Calculated properties

[r2SCAN meta-GGA] KPbBiF6 (space group Imm2): unit cell volume = 302.2 Å³, number of atoms in the cell = 18, volume per atom = 16.79 Å³
[MACE-MPA-0 (machine-learned potential)] RhCo (space group Imma, orthorhombic): unit cell volume (Z = 8) = 206.9 Å³
[HSE12] PdNiCuAl (space group I-4m2, tetragonal): unit cell volume (Z = 2) = 100.3 Å³
[DFT-LDA] YHfN2 (space group R-3m, rhombohedral): unit cell volume (hexagonal axes, 12 atoms) = 148.1 Å³
[r²SCAN+rVV10] RuCd8In15Ge8As32 (space group I-4, tetragonal): unit cell volume = 3368 Å³, number of formula units Z = 2, volume per atom = 26.31 Å³
[HSE06 hybrid DFT] AgInSbS4 (space group Imma): unit cell volume (28 atoms) = 648.4 Å³
[r2SCAN meta-GGA] Sc3Ir2Ag3 (space group P-62m, hexagonal): unit cell volume (Z = 1) = 146.9 Å³
[r2SCAN meta-GGA] CsOsO4 (space group I41/a, tetragonal): unit cell volume = 513.8 Å³, number of atoms in the cell = 24
[r2SCAN meta-GGA] CaSn3S4 (space group R-3m, rhombohedral): unit cell volume (hexagonal axes, 24 atoms) = 588.5 Å³, volume per atom = 24.52 Å³
[r²SCAN+U] La2NiO4 (space group P42/ncm): unit cell volume (Z = 4) = 382.8 Å³
[r2SCAN meta-GGA] HfZrTa4Nb6N12 (space group Cm, monoclinic): unit cell volume = 519.0 Å³, number of atoms in the cell = 48
[DFT-LDA] Cd2MgSTe2 (space group I-4m2, tetragonal): unit cell volume = 357.1 Å³, number of formula units Z = 2